According to r2SCAN, hurlbutite (CaBe2(PO4)2) has a total magnetic moment of 0.00 μB/formula unit.
According to r2SCAN, orthorhombic LaTiO3 (Pnma, No. 62) has a total magnetic moment of 0.00 μB per formula unit.
At the r2SCAN level, Mo2N (Cmcm, No. 63) shows a net magnetic moment of 0.00 μB/formula unit.
At the r2SCAN level, trigonal GeSb4Te7 shows a total spin moment of 0.00 μB/formula unit.
At the r2SCAN level, NiPt (Pm, No. 6) (remark: the magnetic order is undecided) shows a net moment of 1.21 μB/formula unit.
At the r2SCAN level, Ta3Cr8Al (P3m1) shows a net magnetic moment of 0.00 μB/formula unit.
At the r2SCAN level, Pt3Tl (P63/mmc, No. 194) shows a magnetic moment per formula unit of 0.00 μB.
At the OFR2 level, SrRhF6 (R-3, No. 148) shows a total spin moment of 1.00 μB per formula unit.
According to r²SCAN+rVV10, C36H30Br2MnO2P2 (P1, No. 1) has a total magnetic moment per formula unit of 5.00 μB.
According to PBEsol, ErYAg6 (R-3m) (remark: another spin order may be lower) has a magnetic moment per formula unit of 2.45 μB.
At the PBEsol level, corundum-type Ti2O3 (R-3c, No. 167) shows a total magnetic moment of 0.00 μB/formula unit.
At the r²SCAN+rVV10 level, CsZr5N6 (P63/mmc, No. 194) shows a net moment of 0.00 μB/formula unit.